{"formula": "C₆H₁₆O₁₄", "sg": "#2", "case": "-1.5% biaxial strain in the (001) plane", "xc": "rVV10", "calculated band gap [eV]": 4.80}
{"formula": "F6 Mo1 Na1 Rb2", "sg": "#225", "xc": "GW (G0W0@r2SCAN)", "calculated band gap [eV]": 6.33}
{"formula": "Al1 Cu4 Y1", "sg": "#216", "case": "on the lattice of ScCu4Al", "xc": "r²SCAN", "calculated band gap [eV]": 0.00}
{"formula": "Nb1 Sb1 Si1", "sg": "#129", "xc": "r²SCAN", "calculated band gap [eV]": 0.00}
{"formula": "Hg1 I1 In1 Se1", "sg": "#156", "xc": "HSE", "calculated band gap [eV]": 1.36}
{"formula": "CaMn(SO4)2", "sg": "C2/m", "xc": "r2SCAN+U", "calculated band gap [eV]": 5.05}
{"formula": "Cd1 Mg2 S3", "sg": "#36", "xc": "HSE", "calculated band gap [eV]": 3.74}
{"formula": "UO(P2O7)", "sg": "C2/m", "xc": "HSE", "calculated band gap [eV]": 3.04}
{"formula": "Be4 Te5 Zn1", "sg": "#82", "xc": "HSE", "calculated band gap [eV]": 2.78}
{"formula": "Pd2 Sc7 Se1 Te1", "sg": "#44", "xc": "r²SCAN", "calculated band gap [eV]": 0.00}
{"formula": "Cu3 F9 K1", "sg": "#38", "xc": "HSE", "calculated band gap [eV]": 0.00}
{"formula": "K2 O6 Ta1 Zr1", "sg": "#225", "case": "+2.25% biaxial strain in the (001) plane, other dimensions held", "xc": "HSE", "calculated band gap [eV]": 0.00}
{"formula": "Mg1 S2 Sr1", "sg": "#123", "xc": "rMGGAC", "calculated band gap [eV]": 2.81}
{"formula": "Ba8Y3Pt4O18", "sg": "Pm-3m", "xc": "r²SCAN", "calculated band gap [eV]": 0.00}
{"formula": "Hg2 I6 In2 Pa1", "sg": "#12", "xc": "HSE", "calculated band gap [eV]": 2.56}
{"formula": "Ge1 N1 Sn1 Sr2", "sg": "#11", "xc": "r2SCAN+rVV10", "calculated band gap [eV]": 0.00}
{"formula": "Bi5 Cl1 Sr8", "sg": "#82", "xc": "G0W0 with spin-orbit coupling", "calculated band gap [eV]": 0.78}
{"formula": "ordered Ge₀.₂Si₀.₈", "sg": "#12", "xc": "HSE", "calculated band gap [eV]": 1.09, "lab value": "Ge0.2Si0.8 (alloy, amorphous): optical gap 1.62 eV (film, hydrogenated (a-Si1-xGex:H), glow discharge)"}
{"formula": "Ag2 K1 Mg2 Rb1 Te4", "sg": "#21", "xc": "DD-RSH-CAM", "calculated band gap [eV]": 2.78}
{"formula": "Cu2 Fe1 In1 Se4", "sg": "#121", "xc": "LDA", "calculated band gap [eV]": 0.00}
{"formula": "SrSn₂Cl₆·5H₂O", "sg": "#15", "xc": "r2SCAN+rVV10", "calculated band gap [eV]": 4.23}
{"formula": "Sb1 Ti2", "sg": "#194", "xc": "HSE", "calculated band gap [eV]": 0.00}
{"formula": "C9 Co1 K1 Ni2 Y4", "sg": "#31", "xc": "GGA-PBEsol", "calculated band gap [eV]": 0.00}
{"formula": "β-beryllia", "case": "-1% biaxial strain in the (001) plane", "xc": "GW (G0W0@PBEsol)", "calculated band gap [eV]": 10.07, "lab value": "unstrained BeO (P63mc): band gap 10.6 eV"}